When Rb3Cu8S6 [C2/m] is calculated with PBE, the total spin moment is 0.00 μB per formula unit.

We ran r2SCAN on LaFe2Al [R-3m, rhombohedral] (remark: another spin order may be lower) and found that its total spin moment is 3.87 μB per formula unit.

We ran r2SCAN on SrSi2O5 [Cmce] and found that its total spin moment is 0.00 μB per formula unit.

We ran r2SCAN on Ti22N29 [C2/m, monoclinic] and found that its total spin moment is 0.00 μB per formula unit.

We ran HSE06 on ZnAl2Te4 (zinc aluminum telluride) [P-421m, tetragonal] and found that its total spin moment is 0.00 μB per formula unit.

When FeTi6N4 [Cmcm, orthorhombic] is calculated with r2SCAN, the total spin moment is 0.00 μB per formula unit.

When RbRhP [P4/nmm, tetragonal] is calculated with optB86b-vdW, the total spin moment is 0.00 μB per formula unit.

When Sc4Sb3Se [Cmmm] is calculated with r2SCAN+rVV10, the total spin moment is 0.00 μB per formula unit.

When Co4CuAgAl2 [Cmmm, orthorhombic] is calculated with r2SCAN (remark: another spin order may be lower), the total spin moment is 6.17 μB per formula unit.

When La3Al4B12 [P4/mmm, tetragonal] is calculated with PBE, the total spin moment is 0.00 μB per formula unit.

When Ti2AuAl [P4/mmm, tetragonal] is calculated with r2SCAN, the total spin moment is 0.00 μB per formula unit.

When TiSi2P4 [R3m, rhombohedral] is calculated with r2SCAN, the total spin moment is 0.00 μB per formula unit.

When Tl2WO6 [P321, trigonal] is calculated with B3LYP, the total spin moment is 0.00 μB per formula unit.

When AgPbBr3 [Cmcm, orthorhombic] is calculated with r2SCAN+rVV10, the total spin moment is 0.00 μB per formula unit.

When Fe2PtNi5 [P4/mmm, tetragonal] is calculated with revPBE (remark: another spin order may be lower), the total spin moment is 9.49 μB per formula unit.

We ran WC on Ni6AlSi [P4/mmm, tetragonal] and found that its total spin moment is 0.76 μB per formula unit.

When Y4AsTe3 [Pm-3m] is calculated with r2SCAN+rVV10, the total spin moment is 0.00 μB per formula unit.

When MnSe (manganese selenide) [I-4m2, tetragonal] is calculated with MGGAC, the total spin moment is 0.00 μB per formula unit.

We ran r2SCAN on NaNbO3 (sodium niobate) [Fd-3m, cubic] and found that its total spin moment is 0.00 μB per formula unit.

When SiN (silicon mononitride) [Pnnm, orthorhombic] is calculated with r2SCAN, the total spin moment is 0.00 μB per formula unit.

When RbN3 (rubidium azide) [R-3m, rhombohedral] is calculated with r2SCAN, the total spin moment is 0.00 μB per formula unit.

When Ti2Ge2SbTe [P4/nmm, tetragonal] is calculated with r2SCAN, the total spin moment is 0.00 μB per formula unit.

When LiPbF3 [R-3, rhombohedral] is calculated with rev-vdW-DF2, the total spin moment is 0.00 μB per formula unit.

We ran HSE06 on NiFeVO4 [Imma, orthorhombic] and found that its total spin moment is 1.00 μB per formula unit.